- In2WN4 (indium tungsten nitride) (Fd-3m, No. 227): an optimally tuned hybrid (PBE-based, with a spin-orbit correction) calculated Eg,dir − Eg,fund (OT hybrid functional) 0.59 eV
- CuNbO3 (C2/m): an optimally tuned hybrid (PBE-based, with a spin-orbit correction) calculated Eg,dir − Eg,fund (OT hybrid functional) 0.04 eV
- InGeTe3 (R-3): an optimally tuned hybrid (PBE-based, with a spin-orbit correction) calculated Eg,dir − Eg,fund (OT hybrid functional) 0.09 eV